First-principles data

NiCoAu₂Ca₂P₄ (space group C222) | PET-OMat-S (machine-learned potential) | lowest zone-centre optic mode frequency (negative when imaginary): 39.11 cm⁻¹
Ir4GeSi (space group P4/mmm), on the lattice of Ni4GeSi | DFT-r2SCAN | lowest zone-centre optic mode frequency (negative when imaginary): 129.5 cm⁻¹